Simulation summary

Within r²SCAN+U, Sr$_{2}$NbWO$_{6}$ (space group Fm$\bar{3}$m) is found to have an O quadrupolar coupling magnitude of 1.21 MHz and a highest zero-field quadrupole resonance frequency of the O nuclei of 0.359 MHz.